First-principles data

We ran DFT-r2SCAN on rhombohedral LiHoS2 (space group R-3m) and found that its V/N is 20.1 Å3/atom.
We ran DFT-r2SCAN on tetragonal CrMnFeGa (space group I-4m2) and found that its reflectivity (450 nm) is 47 %, its reflectivity (550 nm) is 59 %, its reflectivity (633 nm) is 60 % and its reflectivity (650 nm) is 60 %.
When Hf deposited on F-terminated diamond(001) is calculated with r2SCAN with HSE06 band edges (remark: this method failed its lab check), the n-type SBH is 0.90 eV and the p-type SBH is 4.40 eV.
When tetragonal V2FeRu (space group P4/mmm) is calculated with DFT-r2SCAN, the unscreened Drude plasma energy is 4.46 eV, the smallest eigenvalue of the unscreened plasma frequency tensor is 4.26 eV, the lowest plasmon frequency is 12.68 eV, the solar absorptance of an opaque sample is 39 %, the luminous transmittance of a 10 nm thick film is 14 % and the spectral extent of optical hyperbolicity is 0.00 eV.